| crystal | space group | system | functional | remark | result | measured |
|---|---|---|---|---|---|---|
| trigonal Ti2RuAl | P3m1 | - | PET-MAD-S 1.6 (machine-learned potential) | - | formation energy -0.24 eV per atom | - |
| tetragonal LaFeSi | P4/nmm | - | r2SCAN | - | formation energy -0.48 eV per atom | - |
| elpasolite Cs2KScCl6 | - | - | r2SCAN+rVV10 | - | occupied Cs p-band center -6.00 eV | - |
| trigonal MoSeTe | P-3m1 | free-standing 2D crystal, 2-layer-thick film | rev-vdW-DF2 | - | computed band gap 1.07 eV | - |
| tetragonal ScGaAlN3 | I4mm | applied [110]–[001] shear of +3% | PBEsol | - | lowest q = 0 optical phonon frequency ν_opt (minus sign if imaginary) 136.5 cm^-1; average κL at 300 K 5.089 W/(m·K); lattice thermal conductivity perpendicular to the c axis at 300 K 5.952 W/(m·K); phonon thermal conductivity along the c-axis at 300 K 3.362 W/(m·K); directionally averaged lattice thermal conductivity at 300 K without isotope scattering 5.095 W/(m·K) | - |
| cubic ZnCd3O4 | Pm-3m | - | rSCAN | doubtful | electronic DOS in a window of about ±0.4 eV centered on the Fermi energy 0.022 states/eV per atom | - |
| SnGeSb4Te8 | C2/m | - | MACE-MPA-0 (machine-learned potential) | - | formation energy -0.06 eV per atom | - |
| CsAgCl3 | I4/mmm | - | r2SCAN+rVV10 | - | magnetization M 0.00 μ_B/atom | - |
| rhombohedral CaPdBr6 | R-3 | - | r2SCAN+rVV10 | - | mass density 4.62 g/cm3; atomization energy per atom 2.91 eV per atom | - |
| tetragonal Li2PdH2 | I4/mmm | - | r2SCAN | - | lowest intraband plasma frequency over all polarization directions 0.92 eV; free-carrier plasma frequency along the direction where it is highest 3.97 eV; root mean square Fermi velocity 7.89 10⁵ m/s; resistivity–mean free path product 37.4 10⁻¹⁶ Ω m²; ρλ figure of merit along the optimum axis 25.6 10⁻¹⁶ Ω m²; (ρλ)_max (worst axis) 468.3 10⁻¹⁶ Ω m² | - |
| monoclinic KSbSe2 | C2/c | - | r2SCAN+rVV10 | - | m*e along the lightest axis 0.329 m0; effective electron mass mn* in the direction of largest mass 2.821 m0; electron DOS mass 1.045 m0; interband spacing to the next-higher band at the electron band edge 0.16 eV; hole effective mass in the lightest direction 0.709 m0; largest principal effective mass of holes 2.07 m0 | - |
| tetragonal Na2BaSnS4 | I-42m | - | DD-r2SCANH with spin-orbit coupling | - | computed band gap 4.53 eV | Na2BaSnS4 (tetragonal, I-42d): band gap 3.27 eV (single crystal) |